Calculations on Hg2SiTe4 (space group I41/a) with DFT-PBE yield a volume of the conventional unit cell (28 atoms) of 2440 Å³.